Simulation summary

HSE06 gives WVN (No. 156) a wavenumber of the lowest-lying optical phonon at the Brillouin zone centre (negative if imaginary) of 164.5 1/cm.

PBEsol predicts that In5P2Sb3 (I-4m2) has a wavenumber of the lowest-lying optical phonon at the Brillouin zone centre (negative if imaginary) of 32.39 1/cm.